crystal, symmetry, system, method, ρ0λ along c [10⁻¹⁶ Ω m²]
SrMgZn2Ga2, P-3m1, -, DFT-r2SCAN, 18.96
hexagonal ZnNb5, "P-62m, no. 189", lattice parameters set to Zr5Zn values, DFT-r2SCAN, 10.92